Computed values

r²SCAN+rVV10 gives GaPt2Se3 (P-3m1) a DOS at E_F of 0.21 per eV per atom.
r²SCAN+rVV10 predicts that Al2SbAs (I-42d) (temp. 600 K) has a lattice thermal conductivity along the a axis of 18 W/mK, a κ_ph ∥ b of 18 W/mK and a LTC along the c-axis of 17 W/mK.